Computed values

According to PBEsol+DMFT, WRh8 [I4/mmm, tetragonal] has an electronic heat capacity coefficient γ of 26.181 mJ/(mol K²).
At the DFT-r2SCAN level, BaNd2PdO5 [P4/mbm, tetragonal] shows an isochoric heat capacity (50 K) of 45.9 J/(mol K), an isochoric heat capacity (100 K) of 103.5 J/(mol K), an isochoric heat capacity (200 K) of 162.9 J/(mol K), an isochoric heat capacity (298 K) of 189.0 J/(mol K), an isochoric heat capacity (600 K) of 214.2 J/(mol K) and an isochoric heat capacity (1000 K) of 220.5 J/(mol K).
According to DFT-r2SCAN, FeSb2 [Pnnm, orthorhombic] has an isochoric heat capacity (50 K) of 23.4 J/(mol K), an isochoric heat capacity (100 K) of 49.8 J/(mol K), an isochoric heat capacity (200 K) of 66.6 J/(mol K), an isochoric heat capacity (298 K) of 70.8 J/(mol K), an isochoric heat capacity (600 K) of 73.8 J/(mol K) and an isochoric heat capacity (1000 K) of 74.4 J/(mol K).
At the PBEsol+DMFT level, Al4Co4Ni4CuAg3 [Immm] shows an electronic heat capacity coefficient γ of 85.94 mJ/(mol K²).
According to PBEsol+DMFT, the (10-10) surface of CoGa2Al6 [P-62m] (5.9 Å film) has an electronic heat capacity coefficient γ of 12.456 mJ/(mol K²).
According to r2SCAN+rVV10, Y6PtTe3Se2 [C2/m] has an energy above hull of 27 meV/atom, a cohesive energy of 5.47 eV/atom, a states at Fermi level of 0.45 per eV per atom, an unenhanced Sommerfeld coefficient of 12.7 mJ/(mol K²), a density of 6.57 g/cm³ and a formation energy with spin-orbit coupling of -1.706 eV/atom.
At the DFT-r2SCAN level, BeS [P4_2/mnm, tetragonal] shows an isochoric heat capacity (50 K) of 2.8 J/(mol K), an isochoric heat capacity (100 K) of 11.6 J/(mol K), an isochoric heat capacity (200 K) of 27.4 J/(mol K), an isochoric heat capacity (298 K) of 36.6 J/(mol K), an isochoric heat capacity (600 K) of 45.8 J/(mol K) and an isochoric heat capacity (1000 K) of 48.4 J/(mol K). In the lab, BeS (F-43m) shows a heat capacity of 34 J/(mol K) (298 K).
At the PET-MAD, harmonic, on a structure that the potential relaxed and DFT didn't level, BiGeS4 [P2_12_12, orthorhombic] shows a ratio of the lowest phonon gap's upper edge to its lower (1 if there is no gap) by a learned potential of 1.1, a zero-point energy by a learned potential of 36.6 meV per atom and a vibrational entropy at 298 K by a learned potential of 206.4 J/(mol K).